First-principles data

LaFe2AsN (Cmcm) by r2SCAN → Vzz at the As nucleus -5.06 ×10²¹ V/m², As quadrupolar asymmetry parameter ηQ 0.65, magnitude of CQ(As) 38.1 MHz, position of the highest-frequency peak in the arsenic NQR spectrum 20.3 MHz, Vzz at the N nucleus -0.58 ×10²¹ V/m², N quadrupolar asymmetry parameter ηQ 0.52